Q: What does r²SCAN+U+rVV10 give for the BiI3-type ferric chloride(0001) surface (outermost layer 3 Cl, subsurface 2 Fe)?
A: The specific surface energy is 0.11 J/m^2.

Task: estimate the r2SCAN result for Ca2IrPdN [P4/mmm].
Answer: absorption cross section per particle volume (C_abs/V) for a small sphere immersed in water, 400 to 700 nm 27 μm²/μm³ and absorption cross section per particle volume (C_abs/V) for a small sphere immersed in water, 700 to 1350 nm 6.0 μm²/μm³

Q: What does r2SCAN give for famatinite Cu3SbS4 [#121]?
A: The root mean square atomic displacement (Cu, ∥ c, 298 K) is 0.125 Å, the rms thermal displacement of Cu atoms normal to the c axis at 298 K is 0.124 Å, the root mean square atomic displacement (Sb, ∥ c, 298 K) is 0.089 Å, the rms thermal displacement of Sb atoms normal to the c axis at 298 K is 0.091 Å, the root mean square atomic displacement (S, ∥ c, 298 K) is 0.099 Å and the rms thermal displacement of S atoms normal to the c axis at 298 K is 0.100 Å.

Task: estimate the r2SCAN result for monoclinic SrTaF7 (strontium tantalum fluoride) [#11] (T = 300 K).
Answer: phonon frequency below which 50% of the heat is carried 51 1/cm and phonon frequency below which 90% of the heat is carried 375 1/cm

Task: estimate the r2SCAN result for the (101) surface plane of tetragonal ScZrTi2As2 (scandium zirconium titanium arsenide) [#107] (outermost layer Sc, subsurface As).
Answer: work function Φ 3.14 eV

Task: estimate the r2SCAN result for Y3IrGa3Ge2 [P-62m].
Answer: V_zz(Ge) -11.6 ×10²¹ V/m², Ge quadrupolar asymmetry parameter η_Q 0.00, abs(C_Q) for Ge 55.1 MHz and highest pure quadrupole resonance frequency of germanium 9.19 MHz

Q: What does r2SCAN give for tetragonal BaZrN2 (barium zirconium nitride) [#129]?
A: The electron polaron coupling constant α is 1.37, the stabilisation energy of the electron polaron is 67 meV, the conduction-band polaron mass is 0.52 m_e, the dimensionless Fröhlich hole–phonon coupling constant is 1.80, the E_b (hole polaron) is 89 meV and the hole polaron effective mass is 1.0 m_e.

Q: What does r2SCAN give for monoclinic Mn4Zn5Ga2 intermetallic [#10]?
A: The computed VBM–CBM gap is 0.00 eV.

Task: estimate the MACE-MPA-0 (machine-learned potential) result for tetragonal AuGaTe2 (gold gallium telluride) [#122] (+1.2% [110] uniaxial strain) (remark: without LO-TO splitting).
Answer: maximum zone-center phonon frequency (no LO-TO splitting) 180 1/cm

Q: What does r2SCAN give for the (101) surface plane of monoclinic Sc7Pt2S2 (scandium platinum sulfide) [#12]?
A: The specific surface energy is 1.09 J/m^2.

Task: estimate the HSE06 result for trigonal KNaZn2P2 (potassium sodium zinc phosphide) [#164].
Answer: computed VBM–CBM gap 1.79 eV

Q: What does r2SCAN give for tetragonal Bi1 C1 Ca1 La2 [#123]?
A: The a is 5.229 Å and the length of lattice vector c is 5.051 Å.

Task: estimate the r²SCAN+U result for triclinic KAg2UCl8 (potassium silver uranium chloride) [#2].
Answer: first-neighbor distance r(Ag–Cl) 2.49 Å, first-neighbor distance r(U–Cl) 2.52 Å and first-neighbor distance r(K–Cl) 3.06 Å

Q: What does r2SCAN give for BeGeN2 [Pna21]?
A: The B_0 is 208 GPa.

Task: estimate the r²SCAN+rVV10 result for a Mo(110)/AlN(11−20) (wurtzite type) stack (remark: this method failed its lab check).
Answer: reversible work per unit area to separate the interface into two free surfaces 2.56 J/m^2, min(W_sep, 2γ_metal) 2.56 J/m^2 and Young–Dupré contact angle 104 deg

Q: What does HSE06 + SOC give for the GaAs0.375P0.625/AlAs0.5P0.5 heterojunction, coherently strained to (110)-oriented AlAs0.375P0.625?
A: The conduction band offset ΔE_c (positive if lower in GaAs0.375P0.625) is -0.540 eV, the valence band offset ΔE_v (positive if lower in AlAs0.5P0.5) is 0.515 eV, the computed energy gap of GaAs0.375P0.625 is 2.04 eV and the computed energy gap of AlAs0.5P0.5 is 2.02 eV.

Q: What does r²SCAN+rVV10 give for monoclinic Gd4 Se4 Te3 [#12]?
A: The splitting between the top valence band and the next same-spin band is 0.03 eV.

Q: What does r²SCAN+rVV10 give for Pnma PtGe(001) on Pmc21 ScAlN2(100) [wurtzite (11-20)] (remark: this method failed a lab check: work of separation)?
A: The work per unit area to separate the interface into two free surfaces is 1.97 J/m^2.

Q: What does HSE06 give for a vacancy of O next to a vacancy of Zr in HfZrO4 [Pc] (an ordered alloy) (remark: the host may rearrange around v_O–v_Zr(+2); a lower state of v_O–v_Zr(+2) may be missing)?
A: The M_tot (q = +2) is 0 μ_B.

Q: What does r²SCAN+DMFT at 600 K with no U on the anions, paramagnetic, from the conductivity under 0.5 eV give for orthorhombic NiTi6N4 (nickel titanium nitride) [#63]?
A: The DMFT plasma energy from the partial conductivity sum rule with a cutoff of 0.5 eV is 4.00 eV.

Task: estimate the r2SCAN result for monoclinic CeWO5 (cerium tungsten oxide) [#15].
Answer: ΔE(VB1–VB2) 0.27 eV

Q: What does PBEsol give for Pd6Ge2S [P-62m]?
A: The lowest zone-centre optic mode frequency (negative when imaginary) is 67.24 1/cm, the phonon-limited basal-plane resistivity at 300 K is 30.59 μΩ cm, the ρ_ph(300 K) along c is 27.20 μΩ cm, the λ is 0.406 and the electron mean free path at 300 K is 6.946 nm.

Q: What does PBEsol give for monoclinic InZn intermetallic [#12]?
A: The density is 7.459 g/cm^3, the mean nearest-neighbour distance is 2.835 Å, the a is 5.760 Å, the lattice parameter b is 3.336 Å, the length of lattice vector c is 4.584 Å and the lattice angle β of the conventional cell is 114.4 deg.

Q: What does GFN1-xTB (tight binding) give for open-framework Si (Si24) [Cmcm] (+0.5% biaxial strain in the (010) plane)?
A: The lowest zone-centre optic mode frequency (negative when imaginary) is 47.94 1/cm.

Task: estimate the r2SCAN result for monoclinic I1 Na3 O6 Rb2 [#12].
Answer: computed VBM–CBM gap 2.86 eV

Task: estimate the r2SCAN result for alpha-PbO2-type magnesium hydride.
Answer: V_zz(Mg) -0.33 ×10²¹ V/m², Mg quadrupolar asymmetry parameter η_Q 0.49, abs(C_Q) for Mg 1.58 MHz, highest pure quadrupole resonance frequency of magnesium 0.455 MHz, V_zz(H) -0.52 ×10²¹ V/m² and H quadrupolar asymmetry parameter η_Q 0.71

Q: What does MS-B86bl give for rhombohedral Cr1 Ge1 Mn2 S6 [#146]?
A: The mean density of states in a window of roughly ±0.4 eV centred on E_F is 0.292 states/eV per atom, the spin polarisation near the Fermi level is 52.59 % and the highest spin moment of any atom is 3.852 μ_B.

Q: What does HSE06 + SOC give for holes in the valence band of cubic Mg3CdS4 (magnesium cadmium sulfide) [#215]?
A: The highest power factor normalised by the relaxation time at 300 K is 25 ×10¹⁰ W/(m K² s), the highest power factor normalised by the relaxation time at 600 K is 64 ×10¹⁰ W/(m K² s) and the highest power factor normalised by the relaxation time at 900 K is 85 ×10¹⁰ W/(m K² s).

Task: estimate the r²SCAN+rVV10 with HSE06 band edges result for the Se self-interstitial in tetragonal Cd4BeSe5 (cadmium beryllium selenide) [#82].
Answer: zero-phonon line energy E_ZPL for capture of an electron by the defect with charge +1 1.50 eV, Franck–Condon shift for electron capture at charge +1 0.36 eV, photoluminescence peak energy for radiative recombination of a conduction-band electron with the defect in charge state +1 1.14 eV and emission FWHM at 300 K for electron capture in charge state +1 0.33 eV

Q: What does HSE06 give for the (10-1) surface plane of monoclinic Ca4GaNbO8 (calcium gallium niobium oxide) [#14] (outermost layer Ca, subsurface O, from the bulk band edges)?
A: The E_vac − E_CBM is 0.81 eV.

Q: What does r2SCAN give for rhombohedral Ga1 Na1 O12 P3 Ta1 [#161]?
A: The abs(C_Q) for Ga is 0.840 MHz, the highest pure quadrupole resonance frequency of gallium is 0.420 MHz, the V_zz(Ta) is -1.75 ×10²¹ V/m², the Ta quadrupolar asymmetry parameter η_Q is 0.00, the abs(C_Q) for Ta is 134 MHz and the highest pure quadrupole resonance frequency of tantalum is 28.8 MHz.

Task: estimate the HSE06 result for substitutional N on the S site paired with a W vacancy in 2H-tungsten disulfide [#194] (remark: N_S–v_W(-3) may not be converged).
Answer: M_tot (q = -3) 0 μ_B